[CHGNet 0.3.0 (machine-learned potential)] intermetallic Nb₃Ni₄ (I4/mmm): conventional cell volume (Z = 2) = 196.9 Å³
[PBEsol] intermetallic NaBa₁₁Nd₆Zn₃₆ (Imm2): unit-cell volume (Z = 2) = 2574 Å³